zinc pertechnetate (P-3m1, trigonal) | r2SCAN+rVV10 | magnitude of the Tc quadrupole coupling constant 3.14 MHz | highest-frequency Tc NQR line 0.524 MHz
TaNiIrGa intermetallic (I$\bar{4}$m2, #119) | r2SCAN | magnitude of the Ni quadrupole coupling constant 19.1 MHz | highest-frequency Ni NQR line 9.55 MHz | electric field gradient V$_{zz}$ at Ga 4.97 ×10²¹ V/m² | EFG asymmetry parameter η at the Ga site 0.00 | magnitude of the Ga quadrupole coupling constant 20.6 MHz | highest-frequency Ga NQR line 10.3 MHz
RbTiSeS2 (P-1) | r2SCAN+rVV10 | magnitude of the Ti quadrupole coupling constant 18.4 MHz | highest-frequency Ti NQR line 3.79 MHz | electric field gradient V$_{zz}$ at Se 49.8 ×10²¹ V/m² | EFG asymmetry parameter η at the Se site 0.23
BaLa$_4$Cr$_4$TiO$_{15}$ (C2/c, #15) | r2SCAN+U | magnitude of the Ti quadrupole coupling constant 18.6 MHz | highest-frequency Ti NQR line 3.89 MHz
Ba3PdGa2 (C2/c) | r2SCAN | magnitude of the Ga quadrupole coupling constant 30.6 MHz | highest-frequency Ga NQR line 15.5 MHz
BaAg$_9$In$_4$ intermetallic (I4/mcm, #140) | r2SCAN | magnitude of the In quadrupole coupling constant 97.2 MHz | highest-frequency In NQR line 16.2 MHz
nickel manganese telluride (NiMnTe$_4$) (P2/m, #10) | r2SCAN+rVV10 | magnitude of the Mn quadrupole coupling constant 8.63 MHz | highest-frequency Mn NQR line 2.36 MHz
NaC6O2Br4 (P21/c) | r2SCAN+rVV10 | magnitude of the O quadrupole coupling constant 9.69 MHz | highest-frequency O NQR line 2.84 MHz
Ca$_2$La$_3$Ru intermetallic (Immm, #71) | r2SCAN | magnitude of the Ru quadrupole coupling constant 14.6 MHz | highest-frequency Ru NQR line 4.37 MHz
BaMoF5 (C2/c) | r2SCAN+U | magnitude of the Mo quadrupole coupling constant 5.48 MHz | highest-frequency Mo NQR line 1.47 MHz
potassium lithium manganese iodide (KLiMnI$_4$) (I$\bar{4}$, #82) | r2SCAN+U+rVV10 | magnitude of the Li quadrupole coupling constant 0.031 MHz | highest-frequency Li NQR line 0.016 MHz | electric field gradient V$_{zz}$ at Mn 7.28 ×10²¹ V/m² | EFG asymmetry parameter η at the Mn site 0.00 | magnitude of the Mn quadrupole coupling constant 58.1 MHz | highest-frequency Mn NQR line 17.4 MHz
Zr$_2$Pd$_2$Zn intermetallic (P4/mbm, #127) | r2SCAN | magnitude of the Pd quadrupole coupling constant 166 MHz | highest-frequency Pd NQR line 49.7 MHz | electric field gradient V$_{zz}$ at Zn 3.77 ×10²¹ V/m² | EFG asymmetry parameter η at the Zn site 0.00 | magnitude of the Zn quadrupole coupling constant 11.1 MHz | highest-frequency Zn NQR line 3.34 MHz
CaY2HfO6 (R3) | r2SCAN | magnitude of the Hf quadrupole coupling constant 636 MHz | highest-frequency Hf NQR line 136 MHz
CrIr$_2$Zn$_2$ intermetallic (I4/mmm, #139) | r2SCAN | magnitude of the Zn quadrupole coupling constant 1.50 MHz | highest-frequency Zn NQR line 0.447 MHz
δ′-NbN (P6$_3$/mmc, #194) | r2SCAN | magnitude of the N quadrupole coupling constant 0.372 MHz | highest-frequency N NQR line 0.279 MHz
cesium copper bismuth arsenide (Cs$_4$Cu$_2$BiAs) (Amm2, #38) | r2SCAN+rVV10 | magnitude of the Bi quadrupole coupling constant 102 MHz | highest-frequency Bi NQR line 16.6 MHz | electric field gradient V$_{zz}$ at As 3.86 ×10²¹ V/m² | EFG asymmetry parameter η at the As site 0.56 | magnitude of the As quadrupole coupling constant 29.1 MHz | highest-frequency As NQR line 15.3 MHz